{"formula": "LaFeGe2O7", "sg": "P21/c", "xc": "r²SCAN+U", "C11 [GPa]": 174, "C12 [GPa]": 81.7, "C13 [GPa]": 101, "C22 [GPa]": 278, "C23 [GPa]": 102, "C33 [GPa]": 216}
{"formula": "rhombohedral Sc2MgS", "sg": "#160", "xc": "r²SCAN", "Sc-3d N(EF) per eV per Sc atom": 1.11, "S-3p N(EF) per eV per S atom": 0.062}
{"formula": "monoclinic Sr3Mg2In4", "sg": "#12", "xc": "r²SCAN", "ħω_p [eV]": 3.04, "vF,rms [×10⁵ m/s]": 4.89, "ρλ [×10⁻¹⁶ Ω m²]": 27.3, "ωp,min [eV]": 2.65, "largest principal value of ωp [eV]": 3.27, "product of bulk resistivity and mean free path (ρ0λ) along the optimal axis [×10⁻¹⁶ Ω m²]": 23.6}
{"formula": "amorphous Al–Si–Ta–O–N (15.5 at.% Al, 14.8 at.% Si, 6.7 at.% Ta, 49.8 at.% O and 13.2 at.% N)", "xc": "a learned potential", "ρ [g/cc]": 3.801, "number density [atoms/nm³]": 75.744, "mean cation coordination number": 4.311}
{"formula": "trigonal manganese phosphorus trisulfide", "sg": "#162", "xc": "r²SCAN+rVV10", "energy above hull (E_hull) [meV/atom]": 0.0, "atomization energy per atom [eV per atom]": 3.92, "mass density [g/cc]": 2.95}
{"formula": "tetragonal Li2Sc2IrPdSn2", "sg": "#115", "xc": "r²SCAN", "real part of the dielectric constant at a wavelength of 633 nm": 20, "imaginary part of the dielectric function at 633 nm": 8.3}
{"formula": "rhombohedral CuCoO3", "sg": "#148", "xc": "r²SCAN+U", "square root of the per-axis mean-square displacement (MSD) of Cu at 0 K [Å]": 0.035, "square root of the per-axis mean-square displacement (MSD) of Co at 0 K [Å]": 0.032, "square root of the per-axis mean-square displacement (MSD) of O at 0 K [Å]": 0.049}
{"formula": "monoclinic AlBiO3", "sg": "#12", "xc": "GGA-PBEsol", "remark": "without LO-TO splitting", "highest-frequency Γ mode without LO–TO splitting [cm⁻¹]": 638}
{"formula": "monoclinic CsC2N5", "sg": "#15", "case": "B substitutional on C (2-fold site), on 1 of 8 sublattice sites", "xc": "GGA-PBEsol", "ΔE_sub [eV]": 2.14}
{"formula": "defect chalcopyrite zinc aluminum selenide", "xc": "r²SCAN", "nearest-neighbour bond length d(Al–Se) [Å]": 2.40, "nearest-neighbour bond length d(Zn–Se) [Å]": 2.47}
{"formula": "orthorhombic Nd2Cu2Cd", "sg": "#65", "xc": "r²SCAN", "spectral width of the hyperbolic regime [eV]": 0.00, "average imaginary part of the interband relative permittivity (800–2500 nm)": 42}
{"formula": "orthorhombic rubidium triiodide", "sg": "#62", "case": "T/K = 300", "xc": "r²SCAN+rVV10", "median phonon mean free path for heat conduction [nm]": 5.3, "median speed of heat-carrying phonons [km/s]": 0.97, "median lifetime of the phonons responsible for heat conduction [ps]": 4.8}
{"formula": "GeSi", "sg": "P-6m2", "xc": "r²SCAN", "mean force-constant self-term for Ge [N/m]": 198, "mean force-constant self-term for Si [N/m]": 209}
{"formula": "Ti8Mo2NiPt", "sg": "I4/mmm", "xc": "GGA-PBEsol", "volume [Å³/atom]": 15.3}
{"formula": "monoclinic K2Pb2Te3", "sg": "#15", "case": "(1 1 1) surface plane", "xc": "r²SCAN+rVV10", "surface formation energy [J m⁻²]": 0.29}
{"formula": "orthorhombic BeBr2·H2O", "sg": "#36", "xc": "HSE06", "calculated VBM–CBM gap [eV]": 5.60}